Computed values

r²SCAN predicts that a-SiO2/largely crystalline HfO2 with a dipole layer of mixed oxide, 75% Sn plus 25% C (remark: a learned potential made the glass) has a thickness increment Δt of 3.026 Å and a per-cation energy referenced to the corresponding crystalline oxide of 0.599 eV.